Formula, Space group, Theory, Result
Ag2 F6 V1, "P4_2/mnm, no. 136", HSE06, electronic dielectric constant 2.68; n 1.64; double refraction 0.006; R (below E_g) 0.058; electronic polarizability volume 11.6 Å³ per formula unit
Ga1 O12 P3 Zr2, "R-3c, no. 167", HSE06, electronic dielectric constant 2.98; n 1.73; double refraction 0.056; R (below E_g) 0.071; electronic polarizability volume 25.2 Å³ per formula unit
Bi1 Br1 Cd1 S2, "C2/m, no. 12", r²SCAN, electronic dielectric constant 7.38; lattice contribution to the permittivity ε_latt 24.1; n 2.72; double refraction 0.426; R (below E_g) 0.213; electronic polarizability volume 20.6 Å³ per formula unit
AlB12C2, Cm, r2SCAN and HSE06, electronic dielectric constant 12.2; lattice contribution to the permittivity ε_latt 2.94; n 3.50; double refraction 0.697; R (below E_g) 0.308; electronic polarizability volume 21.7 Å³ per formula unit